Simulation summary

DFT-r2SCAN gives Ti₂RuPd intermetallic (P4/mmm, tetragonal) a n(Ti 3d) per atom summed over filled states of 2.8, a titanium 3d band centre (filled states only, Fermi level at zero) of -2.58 eV, a n(Ru 4d) per atom summed over filled states of 7.4, a ruthenium 4d band centre (filled states only, Fermi level at zero) of -3.28 eV, a n(Pd 4d) per atom summed over filled states of 9.2 and a palladium 4d band centre (filled states only, Fermi level at zero) of -4.07 eV.
r2SCAN+rVV10 predicts that the potassium telluride K₂Te₃ (Pnma, orthorhombic) has a n(K 3p) per atom summed over filled states of 6.0, a centre of gravity of the occupied K 3p states with respect to the top of the valence band of -14.07 eV, a n(Te 5s) per atom summed over filled states of 1.9, a centre of gravity of the occupied Te 5s states with respect to the top of the valence band of -10.63 eV, a n(Te 5p) per atom summed over filled states of 4.5 and a centre of gravity of the occupied Te 5p states with respect to the top of the valence band of -2.12 eV.
DFT-r2SCAN predicts that the yttrium ruthenium iridium germanide Y₂RuIrGe₂ (Pmc2₁, orthorhombic) has a n(Ge 4s) per atom summed over filled states of 1.3, a germanium 4s band centre (filled states only, Fermi level at zero) of -9.28 eV, a n(Ge 4p) per atom summed over filled states of 2.9 and a germanium 4p band centre (filled states only, Fermi level at zero) of -3.34 eV.
DFT-r2SCAN predicts that Zn₃(AsO₄)₂ (C2/c, monoclinic) has a n(O 2p) per atom summed over filled states of 5.1 and a centre of gravity of the occupied O 2p states with respect to the top of the valence band of -2.54 eV.
DFT-r2SCAN predicts that MnAu₃ intermetallic (Pmmn, orthorhombic) has a n(Mn 3d) per atom summed over filled states of 5.4, a manganese 3d band centre (filled states only, Fermi level at zero) of -3.50 eV, a n(Au 5d) per atom summed over filled states of 9.7 and a gold 5d band centre (filled states only, Fermi level at zero) of -4.68 eV.
r2SCAN+rVV10 gives Ba₂SeF₂ (I4/mmm, tetragonal) a n(Ba 5p) per atom summed over filled states of 5.9, a centre of gravity of the occupied Ba 5p states with respect to the top of the valence band of -12.04 eV, a n(Se 4p) per atom summed over filled states of 5.4, a centre of gravity of the occupied Se 4p states with respect to the top of the valence band of -0.80 eV, a n(F 2p) per atom summed over filled states of 5.7 and a centre of gravity of the occupied F 2p states with respect to the top of the valence band of -4.66 eV.
r2SCAN+rVV10 gives C₁₃H₁₀Cl₂N₂PdS (P1̄, triclinic) a n(N 2p) per atom summed over filled states of 3.1, a centre of gravity of the occupied N 2p states with respect to the top of the valence band of -5.21 eV, a n(H 1s) per atom summed over filled states of 0.7, a centre of gravity of the occupied H 1s states with respect to the top of the valence band of -5.94 eV, a n(Pd 4d) per atom summed over filled states of 8.8 and a centre of gravity of the occupied Pd 4d states with respect to the top of the valence band of -1.94 eV.
DFT-r2SCAN gives LaAuZn₂ intermetallic (Cmcm, orthorhombic) a n(Zn 3d) per atom summed over filled states of 10 and a zinc 3d band centre (filled states only, Fermi level at zero) of -7.42 eV.
DFT-r2SCAN predicts that fluorite CeO₂ has a n(Ce 5d) per atom summed over filled states of 1.3, a centre of gravity of the occupied Ce 5d states with respect to the top of the valence band of -2.52 eV, a n(Ce 4f) per atom summed over filled states of 0.9, a centre of gravity of the occupied Ce 4f states with respect to the top of the valence band of -1.01 eV, a n(O 2p) per atom summed over filled states of 4.6 and a centre of gravity of the occupied O 2p states with respect to the top of the valence band of -1.58 eV.
DFT-r2SCAN predicts that Y₈C₃OSe₄ (R3̄m, rhombohedral) has a n(Se 4p) per atom summed over filled states of 4.6 and a selenium 4p band centre (filled states only, Fermi level at zero) of -4.38 eV.
DFT-r2SCAN predicts that Pt₁₂ZnGa₃ intermetallic (P4/mmm, tetragonal) has a n(Ga 4p) per atom summed over filled states of 2.1 and a gallium 4p band centre (filled states only, Fermi level at zero) of -4.97 eV.
r2SCAN+U gives YCu₃(OH)₆Cl₃ (P3̄m1, trigonal) a n(H 1s) per atom summed over filled states of 0.3, a centre of gravity of the occupied H 1s states with respect to the top of the valence band of -6.04 eV, a n(Cl 3p) per atom summed over filled states of 5.7 and a centre of gravity of the occupied Cl 3p states with respect to the top of the valence band of -1.01 eV.